DFT results

Within r2SCAN, an antimony substitutional on tin (11-fold site) in LaRhSn5 [P4/mmm] (1 in 20) (remark: doubtful: the cells may differ in a second way, such as a distortion that only some of them made, so their differences needn't come from the stated change) is found to have a density of states within about 0.4 eV of the Fermi level of 0.411 states/eV per atom.
MnHfF6 [Fm-3m] (spins parallel) was studied in PBEsol, where its volume equals 17.1 Å³ per atom.
CsFeBP3O11 [Pnma] was studied in r²SCAN+U, where its electrons per atom (filled shells, Cs 5p) equals 6.0, its band centre from the valence band top (filled shells, Cs 5p) equals -5.92 eV, its electrons per atom (filled shells, Fe 3d) equals 5.6, its band centre from the valence band top (filled shells, Fe 3d) equals -5.68 eV, its electrons per atom (filled shells, B 2p) equals 1.1 and its band centre from the valence band top (filled shells, B 2p) equals -6.87 eV.
ScTiCu4In2 [P4/mmm] was studied in r2SCAN, where its superconducting temperature at other mu star (0.10) equals 0.00 K and its superconducting temperature at other mu star (0.16) equals 0.00 K.
BiSb [P2/m] was studied in r²SCAN+rVV10, where its electrons per atom (filled shells, Sb 5p) equals 3.2 and its band centre from the Fermi level (filled shells, Sb 5p) equals -2.86 eV.
HfTa2 [P-62m] was studied in PET-OMat-S (machine-learned potential), where its energy of formation equals 0.24 eV per atom.
Within r2SCAN, LiAg2SbCl6 [R3] is found to have an electron density of states mass of 2.4 m_e, an effective density of conduction states at 300 K of 9.3e+19 per cm³, a distance to the next conduction band of 0.13 eV, a hole mass of 5.1 m_e, a hole density of states mass of 13 m_e and an effective density of valence states at 300 K of 1.2e+21 per cm³.
ordered AlTe0.25Se0.25S0.5 [R3m] (at 1 GPa) was studied in r²SCAN+D3(BJ), where its lowest optical phonon at the zone centre (negative if imaginary) equals 26.49 cm⁻¹.
Within HSE06, Ca4As2Se [Fd-3m] is found to have a calculated least direct gap of 1.72 eV and a calculated band gap with spin-orbit coupling of 1.67 eV.
ZrPd2Au2 [C2/m] was studied in r2SCAN, where its field gradient Vzz (Zr) equals -1.92 ×10²¹ V/m², its field gradient's asymmetry (Zr) equals 0.55, its quadrupole coupling size (Zr) equals 8.15 MHz and its highest NQR line (Zr) equals 2.32 MHz.
C3H3N7O3 [P-1] was studied in r²SCAN+rVV10, where its bulk modulus equals 16 GPa.
Within rVV10, ordered Hf0.5Zr0.5SeTe [P3m1] is found to have a volume of 28.7 Å³ per atom.
AgBiOS [P4/nmm] was studied in r2SCAN, where its mean electron mass equals 0.29 electron masses.
Within r2SCAN, BaVO3 [P63/mmc] is found to have a net moment of 0.20 μB per atom.
Within PBEsol, Mg2MnHgTe4 [P3m1] (on the lattice of Mg2CdHgTe4) is found to have a lowest optical phonon at the zone centre (negative if imaginary) of 22.15 cm⁻¹.
Al2Se5 [I4/m] was studied in HSE06, where its calculated least direct gap equals 2.53 eV and its calculated band gap with spin-orbit coupling equals 2.30 eV.
Within r²SCAN+rVV10, C14H14N2O4Zn [P-1] is found to have an energy above hull of 161 meV/atom, a cohesive energy of 4.98 eV/atom and a density of 1.72 g/cm³.
La2InRhO6 [P2_1/c] was studied in r2SCAN, where its electron mass (along b) equals 1.3 m_e, its electron mass (at 20° from [101]) equals 1.4 m_e and its electron mass (at 15° from [10−1]) equals 1.6 m_e.
Mg3Ir2PdIn3 [P-62m] was studied in r2SCAN, where its colour CIELAB (L*) equals 79, its colour CIELAB (a*) equals 3, its colour CIELAB (b*) equals 7 and its colour CIELAB (C*) equals 8.
Ni5Zn2Sb [I4/mmm] was studied in r2SCAN, where its width of hyperbolic range equals 0.00 eV and its mean interband ε2 from 800 to 2500 nm equals 39.
Within RS-DDH, ordered Al1.5Ga0.5S2Se [Cm] is found to have a calculated band gap of 4.12 eV.
Within r2SCAN, the (01-12) surface of LaFeN2 [P3121] (ending in N over N and FeN) is found to have an outer atoms move out from slab middle (N) of -0.33 Å.
Within r2SCAN, InHfNbO6 [P-31c] is found to have an electrons per atom (filled shells, In 5s) of 0.5, a band centre from the valence band top (filled shells, In 5s) of -4.95 eV, an electrons per atom (filled shells, In 5p) of 0.7, a band centre from the valence band top (filled shells, In 5p) of -3.44 eV, an electrons per atom (filled shells, Hf 5d) of 1.7 and a band centre from the valence band top (filled shells, Hf 5d) of -2.97 eV.
Within r2SCAN, Nb2Mn3Ga [C2] is found to have a shear modulus of 96.0 GPa, a Young's modulus of 228 GPa, a Poisson ratio of 0.19, a density of 7.80 g/cm³, a hydrostatic bulk modulus of 122 GPa and a universal anisotropy index of 0.03.